Calculated properties

compound; symmetry; case; observed; method; result
AlB₆BiO₁₈Sr₆; R3̄; -; -; r2SCAN shifted to the HSE06 gap; "refractive index for 589 nm light polarised normal to the c axis 1.79; refractive index n in the crystallographic c direction at λ = 589 nm 1.82"
α-potassium erbium tungstate; -; -; -; r2SCAN; "single-axis rms displacement u_rms (K, 0 K) 0.060 Å; single-axis rms displacement u_rms (Er, 0 K) 0.031 Å; single-axis rms displacement u_rms (W, 0 K) 0.027 Å; single-axis rms displacement u_rms (O, 0 K) 0.056 Å"
P-3m1 PdTe2(0001) on P3121 BaZnO2(0001), fit 2; -; -; -; r2SCAN+rVV10; "shortest nearest-neighbor distance across the interface 1.98 Å; dipole-induced potential shift at the interface 0.728 eV"
Cd₃Hg₂S₄Se; R3m; -; -; r2SCAN; volume 26 Å^3/atom
AuNiO₄Rb₂; Cm; -; -; r2SCAN+U; average on-site plus induced spin moment μs per Ni 1 Bohr magnetons
BiKO₇Zn₄; P6₃mc; -; -; r2SCAN shifted to the HSE06 gap; "calculated onset–gap separation (E_onset − E_gap) 0.02 eV; E_onset (direct absorption, α = 10/μm) 2.16 eV; 589 nm absorption coefficient due to k-conserving transitions 9.6 per μm; photovoltaic efficiency limit of a 0.5 μm film from direct optical transitions 30.9 %"
BiCu₂O₂Se₂Y; P4mm; -; -; r2SCAN; volume 17 Å^3/atom
Ru₂YZn₃; Cmmm; -; -; PBEsol; heat of formation -0.2 eV atom⁻¹
Ca2RhIn3; R-3m; Zr substituting for Ca, 1 in 8; -; MACE-MPA-0 (machine-learned potential); substitution energy E_sub 0.8 eV
2H-MoTe2; P63/mmc; Te vacancy; -; r2SCAN+rVV10 with HSE06 band edges; "ZPL for capture of a valence-band hole (initial charge state -1) 0.85 eV; lattice relaxation energy for hole capture by the -1 charge state 0.09 eV; luminescence peak if a centre of charge -1 captures a hole radiatively 0.77 eV; emission FWHM at 300 K for hole capture in charge state -1 0.16 eV"
Cs₂Cu₄Gd₄S₉; C2/m; -; -; r2SCAN; "electron DOS effective mass 1.6 m0; effective DOS Nc (T = 300 K) 4.9e+19 cm^-3; gap to the next-higher conduction band in the same spin channel 0.59 eV; hole effective mass 1.7 m0; hole DOS effective mass 1.8 m0; effective DOS Nv (T = 300 K) 6.1e+19 cm^-3"
aluminum sulfide; Imm2; at the lattice parameters of Al₂Se₃; unstrained Al2S3 (α, P61): band gap = 4.1 eV (300 K); r2SCAN; calculated direct band gap 2.635 eV
HfO₈SrV₂; C2/m; +1.5% strain along [001], no Poisson relaxation; -; HSE06+BSE; "lowest direct exciton binding energy 1.371 eV; excitation energy of the lowest-lying bright excitonic state 3.428 eV; index of refraction at 589 nm (excitons included) 2.028"
Gd3SbO7; Cmcm; at 300 K; -; r2SCAN; "upper cut-off frequency enclosing 50% of the integrated spectral thermal conductivity κ(ω) for 100 nm grains 95 cm^-1; upper cut-off frequency enclosing 90% of the integrated spectral thermal conductivity κ(ω) for 100 nm grains 423 cm^-1"
Ba₂Sn₀.₈₈₉Zr₀.₁₁₁O₄; I4/mmm; random-alloy phase; -; r2SCAN; "average tin–oxygen nearest-neighbour (NN) separation 2.08 Å; average zirconium–oxygen nearest-neighbour (NN) separation 2.10 Å"
Pm3̄m NbRh₃(110) with an I4/mmm In(001) overlayer, lattice match 3; -; -; -; r2SCAN+rVV10; "ideal work of separation 3.90 J m⁻²; shortest nearest-neighbor distance across the interface 2.65 Å; contact potential difference -0.137 eV"